First-principles data

[r2SCAN] Pt3Ta in P2_1/m: average Bader volume of Ta = 11.8 Å³, average Bader volume of Pt = 16.9 Å³
[r2SCAN] EuLaH5 in I4_1md: average Bader volume of La = 20.8 Å³, average Bader volume of Eu = 19.1 Å³, average Bader volume of H = 9.4 Å³
[r2SCAN+U] V4O7 in P-1: average Bader volume of V = 7.4 Å³, average Bader volume of O = 11.7 Å³
[r2SCAN+rVV10] BiInBr6 in C2: average Bader volume of Bi = 21.9 Å³, average Bader volume of In = 15.1 Å³, average Bader volume of Br = 37.7 Å³
[r2SCAN] CaZn2Al2 in P4/nmm: average Bader volume of Ca = 14.5 Å³, average Bader volume of Zn = 25.0 Å³, average Bader volume of Al = 15.8 Å³
[r2SCAN] CaIn2HfO6 in R3: average Bader volume of Ca = 11.6 Å³, average Bader volume of In = 12.2 Å³, average Bader volume of Hf = 10.3 Å³, average Bader volume of O = 14.1 Å³
[r2SCAN] Zn3GdN3 in P6_3/mmc: average Bader volume of Gd = 14.0 Å³, average Bader volume of Zn = 11.2 Å³, average Bader volume of N = 13.4 Å³
[r2SCAN] Mn8VNb3 in P1: average Bader volume of Nb = 16.4 Å³, average Bader volume of V = 12.8 Å³, average Bader volume of Mn = 14.0 Å³
[r2SCAN] Mo5WV6 in Immm: average Bader volume of V = 10.6 Å³, average Bader volume of W = 19.4 Å³, average Bader volume of Mo = 17.7 Å³
[r2SCAN] Sc4SbS2 in Cmcm: average Bader volume of Sc = 13.2 Å³, average Bader volume of Sb = 39.0 Å³, average Bader volume of S = 25.5 Å³
[r2SCAN] Al5Mn2Nb in I4/mmm: average Bader volume of Nb = 20.7 Å³, average Bader volume of Mn = 16.3 Å³, average Bader volume of Al = 12.5 Å³
[r2SCAN] BaZr(PO4)2 in P-3m1: average Bader volume of Ba = 24.9 Å³, average Bader volume of Zr = 10.0 Å³, average Bader volume of P = 2.8 Å³, average Bader volume of O = 16.9 Å³
[r2SCAN+rVV10] KC4O3SF9 in P-1: average Bader volume of K = 19.0 Å³, average Bader volume of C = 3.8 Å³, average Bader volume of O = 16.3 Å³, average Bader volume of S = 4.8 Å³, average Bader volume of F = 14.4 Å³
[r2SCAN] VLi7N4 in P4_2/nmc: average Bader volume of Li = 3.0 Å³, average Bader volume of V = 8.0 Å³, average Bader volume of N = 19.9 Å³
[r2SCAN] ZrLa4N5 in I4: average Bader volume of La = 19.9 Å³, average Bader volume of Zr = 12.6 Å³, average Bader volume of N = 16.0 Å³
[r2SCAN] Y2O5C in C2/c: average Bader volume of Y = 12.4 Å³, average Bader volume of C = 2.7 Å³, average Bader volume of O = 13.9 Å³
[r2SCAN] Al4Cr2Hf in I4/mmm: average Bader volume of Hf = 17.0 Å³, average Bader volume of Cr = 14.9 Å³, average Bader volume of Al = 15.7 Å³
[r2SCAN] Zr5Sb3O in P6_3/mcm: average Bader volume of Zr = 15.7 Å³, average Bader volume of Sb = 28.7 Å³, average Bader volume of O = 11.7 Å³
[r2SCAN] FeNi14Rh in Amm2: average Bader volume of Fe = 9.8 Å³, average Bader volume of Ni = 10.7 Å³, average Bader volume of Rh = 14.3 Å³
[r2SCAN] Ag2SiS3 in Cc: average Bader volume of Ag = 21.3 Å³, average Bader volume of Si = 6.2 Å³, average Bader volume of S = 26.1 Å³
[r2SCAN] Sc4PS2 in Cmcm: average Bader volume of Sc = 12.7 Å³, average Bader volume of P = 30.5 Å³, average Bader volume of S = 24.8 Å³
[r2SCAN] RuCoMnSb in F-43m: average Bader volume of Mn = 10.7 Å³, average Bader volume of Co = 12.2 Å³, average Bader volume of Ru = 17.1 Å³, average Bader volume of Sb = 17.2 Å³
[r2SCAN+rVV10] RbTlTeSe4 in Cm: average Bader volume of Rb = 26.3 Å³, average Bader volume of Tl = 31.4 Å³, average Bader volume of Te = 32.2 Å³, average Bader volume of Se = 30.8 Å³
[r2SCAN] SnPd4Ca2Ge3 in P-4m2: average Bader volume of Ca = 14.2 Å³, average Bader volume of Pd = 22.0 Å³, average Bader volume of Sn = 21.6 Å³, average Bader volume of Ge = 19.3 Å³
[r2SCAN] GaZn2Ba in Amm2: average Bader volume of Ba = 29.2 Å³, average Bader volume of Zn = 20.5 Å³, average Bader volume of Ga = 25.1 Å³
[r2SCAN] Np2CoKS4 in Cmcm: average Bader volume of K = 20.9 Å³, average Bader volume of Co = 13.8 Å³, average Bader volume of Np = 20.9 Å³, average Bader volume of S = 29.1 Å³
[r2SCAN+rVV10] SrAs in Immm: average Bader volume of Sr = 21.6 Å³, average Bader volume of As = 43.0 Å³
[r2SCAN] AlZn2Au8 in C2/m: average Bader volume of Au = 19.7 Å³, average Bader volume of Zn = 11.2 Å³, average Bader volume of Al = 6.1 Å³
[r2SCAN+rVV10] GaBaSbF in P4/nmm: average Bader volume of Ba = 25.9 Å³, average Bader volume of Ga = 20.7 Å³, average Bader volume of Sb = 35.6 Å³, average Bader volume of F = 15.0 Å³
[r2SCAN] AgCo2Y2 in P4/mbm: average Bader volume of Y = 15.8 Å³, average Bader volume of Co = 20.5 Å³, average Bader volume of Ag = 26.2 Å³
[r2SCAN+U] TaVMoO6 in P-31c: average Bader volume of Ta = 8.9 Å³, average Bader volume of V = 7.7 Å³, average Bader volume of Mo = 10.8 Å³, average Bader volume of O = 12.1 Å³
[r2SCAN+rVV10] Sn3Cu2Cl8 in C2/m: average Bader volume of Cu = 13.9 Å³, average Bader volume of Sn = 22.6 Å³, average Bader volume of Cl = 29.9 Å³